{"compound": "orthorhombic Au4I3Cl", "space_group": "#35", "method": "r²SCAN+rVV10", "5d orbital population per Au atom (occupied states)": 9.7, "occupied Au 5d band centre relative to the VBM [eV]": -3.62, "5p orbital population per I atom (occupied states)": 5.2, "occupied I 5p band centre relative to the VBM [eV]": -3.10, "3p orbital population per Cl atom (occupied states)": 5.4, "occupied Cl 3p band centre relative to the VBM [eV]": -4.44}
{"compound": "monoclinic BaAgZnF6", "space_group": "#5", "method": "r2SCAN", "formation enthalpy [eV atom⁻¹]": -2.66}
{"compound": "La4O4Se3", "space_group": "Amm2", "method": "r2SCAN", "root-mean-square displacement of La along one axis at 298 K [Å]": 0.077, "root-mean-square displacement of O along one axis at 298 K [Å]": 0.088, "root-mean-square displacement of Se along one axis at 298 K [Å]": 0.106}
{"compound": "tetragonal Pd8Ga", "space_group": "#139", "method": "r2SCAN", "average net Bader charge per Pd atom [e]": -0.09, "average net Bader charge per Ga atom [e]": 0.75}
{"compound": "orthorhombic Sc7In3", "space_group": "#71", "method": "r²SCAN+rVV10", "remark": "the magnetic order is undecided", "largest site-resolved magnetic moment [μB]": 0.45, "saturation magnetic polarisation J_s [T]": 0.19, "modulus of the electron spin polarization P(E_F) [%]": 68, "FM stabilisation energy against the most favourable competing order [meV per magnetic atom]": 2}
{"compound": "trigonal BaCaMg2Sn2", "space_group": "#164", "method": "r2SCAN", "EFG V_zz (Ba) [×10²¹ V/m²]": -2.12, "(V_xx − V_yy)/V_zz at the Ba site": 0.00, "absolute value of the nuclear quadrupole coupling constant of barium [MHz]": 12.1, "highest pure quadrupole resonance frequency of barium [MHz]": 6.06, "EFG V_zz (Ca) [×10²¹ V/m²]": 0.05, "(V_xx − V_yy)/V_zz at the Ca site": 0.00}
{"compound": "monoclinic Li4GeSiO6", "space_group": "#5", "method": "r2SCAN", "4s orbital population per Ge atom (occupied states)": 0.6, "occupied Ge 4s band centre relative to the VBM [eV]": -7.17, "4p orbital population per Ge atom (occupied states)": 1.0, "occupied Ge 4p band centre relative to the VBM [eV]": -4.30, "3p orbital population per Si atom (occupied states)": 0.9, "occupied Si 3p band centre relative to the VBM [eV]": -4.35}
{"compound": "orthorhombic Ti3TaC4", "space_group": "#65", "method": "r2SCAN", "C_abs/V of a small sphere in water (400–700 nm) [μm²/μm³]": 9.1, "C_abs/V of a small sphere in water (700–1350 nm) [μm²/μm³]": 9.4}
{"compound": "monoclinic Sc3NpS6", "space_group": "#11", "system": "237Np Mössbauer resonance", "method": "r2SCAN", "δ_IS (Np, rel. to NpAl2) [mm/s]": 24}
{"compound": "orthorhombic CrN", "space_group": "#71", "method": "r2SCAN", "magnetization M [μB per atom]": 0.00}
{"compound": "ZrPbO4", "space_group": "I-4m2", "method": "PBEsol", "wavenumber of the lowest-lying optical phonon at the Brillouin zone centre (negative if imaginary) [cm-1]": 110.1, "orientationally averaged electronic relative permittivity ε_r,∞": 5.435, "direction-averaged lattice contribution to the thermal conductivity at 300 K [W/m-K]": 6.761, "κ_lat ⊥ c at 300 K [W/m-K]": 8.666, "isotropic average of the lattice thermal conductivity tensor at 300 K in the absence of isotopic disorder [W/m-K]": 6.782, "directionally averaged long-wavelength refractive index": 2.331}
{"compound": "tetragonal SrLa2Mn2O7", "space_group": "#139", "method": "r²SCAN+U", "Mn magnetic moment [μB]": 3.45}
{"compound": "Pbam Ru5Si3(110) on P-4m2 InGaSb2(100) [zincblende (110)]", "method": "r²SCAN+rVV10 with HSE06 band edges", "remark": "this method failed a lab check: a barrier's change between two metals on one substrate", "n-type Schottky barrier height [eV]": 0.19, "p-type Schottky barrier height [eV]": -0.08}
{"compound": "orthorhombic Fr2ZnS2", "space_group": "#72", "method": "r²SCAN+rVV10", "formation enthalpy [eV atom⁻¹]": -1.23}
{"compound": "monoclinic C7H7NO2S4", "space_group": "#14", "method": "rVV10", "remark": "doubtful", "direction-averaged hole mass m_h (harmonic mean) [mₑ]": 4.384}
{"compound": "tetragonal Fe2CoInN", "space_group": "#123", "method": "r2SCAN", "saturation magnetic polarisation J_s [T]": 1.10, "spin polarisation at the Fermi level [%]": -57}
{"compound": "BaYAuTeSe2", "space_group": "Cmcm", "system": "(130) surface, ending in Au over Ba", "method": "r²SCAN+rVV10", "out-of-plane displacement of outer gold atoms (positive away from the slab centre) [Å]": -0.47}
{"compound": "rhombohedral ScHfN2", "space_group": "#166", "system": "N(i) diffusion, path: the easiest", "method": "r²SCAN on a learned potential's paths", "E_mig [eV]": 1.07}
{"compound": "rhombohedral Rb2K2HgBi2", "space_group": "#166", "method": "r²SCAN+rVV10", "ΔE(VB1–VB2) [eV]": 0.00}
{"compound": "Sr6P3N", "space_group": "R-3", "method": "r²SCAN+rVV10", "E_hull [meV per atom]": 55, "cohesive energy per atom [eV atom⁻¹]": 3.83, "ρ [g/cm^3]": 3.37}
{"compound": "tetragonal CaAgF4", "space_group": "#88", "method": "r2SCAN", "theoretical bandgap [eV]": 1.29}
{"compound": "CsKAuBi", "space_group": "Ama2", "method": "HSE06", "polycrystalline transverse sound velocity [km s⁻¹]": 0.905, "elastic Debye temperature θ_D [K]": 87.60}
{"compound": "monoclinic HgCd2S3", "space_group": "#9", "system": "lithium at the mercury position (LiHg), in the growth environment that most promotes this defect", "method": "r²SCAN+rVV10 with HSE06 band edges", "defect formation energy E^f for a mid-gap Fermi level [eV]": 0.39}
{"compound": "monoclinic TlIrBr6", "space_group": "#12", "method": "r²SCAN+rVV10", "electron effective mass at 11° from the c axis [mₑ]": 1.1, "m_e* along b [mₑ]": 1.9, "electron eff. mass (11° off the (100) normal) [mₑ]": 9.6}